According to PBEsol, FeCu (space group P4/mmm) has a unit cell volume of 67.57 Å³, a number of formula units Z of 3 and a volume per atom of 11.26 Å³.
At the r2SCAN level, AlGaSb2 (space group #8) shows a conventional cell volume of 188.2 Å³, a number of formula units Z of 2 and a volume per atom of 23.52 Å³.
At the vdW-DF-cx level, Sc3Ir2Ni (space group P4/mmm) shows a cell volume V of 95.88 Å³ and a number of formula units Z of 1.
At the rVV10 level, CdBr2 (space group R-3m) shows a unit cell volume (hexagonal axes, 18 atoms) of 530.1 Å³ and a volume per atom of 29.45 Å³.
According to PET-OMat-S (machine-learned potential), Fe2In (space group P-3m1) has a unit-cell volume of 44.35 Å³ and a number of formula units Z of 1.
At the r2SCAN level, CaLaNiCu (space group Amm2) shows a volume of the conventional unit cell (Z = 2) of 185.7 Å³ and a volume per atom of 23.22 Å³.
According to PBEsol, BeCd3S2Te2 (space group #160) has a volume of the unit cell (hexagonal axes) of 628.2 Å³ and a number of formula units Z of 3.
According to GFN1-xTB (tight binding), ZrTi3O8 (space group P2) has a unit cell volume of 116.8 Å³ and a number of atoms in the cell of 12.
According to r2SCAN+U, OV (space group #166) has a unit-cell volume (hexagonal axes) of 242.4 Å³ and a number of formula units Z of 12.
At the r2SCAN level, La3Nb3O11 (space group #48) shows a unit cell volume (68 atoms) of 892.8 Å³ and a volume per atom of 13.13 Å³.
At the MACE-MPA-0 (machine-learned potential) level, HfNb3O4S4 (space group #65) shows a unit cell volume of 388.7 Å³ and a number of formula units Z of 2.
According to r2SCAN, VPd15Sn4 (space group P4/mmm) has a unit cell volume of 314.6 Å³ and a number of formula units Z of 1.
According to PBE, CoFe2Ni (space group #123) has a unit cell volume of 46.15 Å³ and a number of formula units Z of 1.
At the HSE06 level, AgFe2NaS4 (space group #7) shows a unit cell volume of 360.3 Å³, a number of atoms in the cell of 16 and a volume per atom of 22.52 Å³.
According to rMS-RPBEl, Zr4PtAg (space group P4/mmm) has a unit cell volume of 124.1 Å³ and a number of formula units Z of 1.
According to r2SCAN+rVV10, CaMnSe3Sr (space group #63) has a cell volume (Z = 4) of 626.4 Å³.